Within r²SCAN+U, low-temperature clinopyroxene LiVSi<sub>2</sub>O<sub>6</sub> is found to have a unit-cell volume of 412.4 Å³ and a number of formula units Z of 4.
AgScGeS3 (space group Pnma) was studied in r2SCAN meta-GGA, where its unit-cell volume (Z = 4) equals 501.1 Å³ and its volume per atom equals 20.88 Å³.
Within PET-OMat-S+D3(BJ) (machine-learned potential), Cs4WSeO6 (space group P3) is found to have a unit-cell volume of 325.8 Å³ and a number of atoms in the cell of 12.
Within MACE-MPA-0+D3(BJ) (machine-learned potential), Ag1 Cd1 In1 Se3 (space group Cm, no. 8) is found to have a unit-cell volume of 338.8 Å³ and a number of atoms in the cell of 12.
Ce1 Cr2 K1 O8 (space group P-3m1, no. 164) was studied in r²SCAN+U, where its unit-cell volume equals 221.6 Å³, its number of atoms in the cell equals 12 and its volume per atom equals 18.47 Å³.
Within SevenNet-0 (machine-learned potential), S1 Se1 Sn2 (space group R-3m, no. 166) is found to have a unit-cell volume (hexagonal axes, 12 atoms) of 317.2 Å³.
Within MACE-MPA-0 (machine-learned potential), MoCu3 (space group P63/mmc) is found to have a unit-cell volume of 104.8 Å³ and a number of atoms in the cell of 8.
ilmenite-type ZnSnO<sub>3</sub> was studied in r²SCAN+rVV10, where its unit-cell volume (hexagonal axes, 30 atoms) equals 338.7 Å³ and its volume per atom equals 11.29 Å³.